First-principles data

YAlSe₃ (No. 194) was studied in GGA-PBEsol, where its unit-cell volume (10 atoms) equals 251.3 Å³.
CoPdNi (No. 156) was studied in GGA-PBE, where its unit cell volume equals 37.80 Å³ and its number of atoms in the cell equals 3.
Within r²SCAN, NaCl-type sodium bromide is found to have a unit cell volume (Z = 4) of 208.7 Å³ and a volume per atom of 26.09 Å³.
Within r²SCAN, AgCu₃ (No. 129) is found to have a volume of the conventional unit cell (8 atoms) of 103.7 Å³.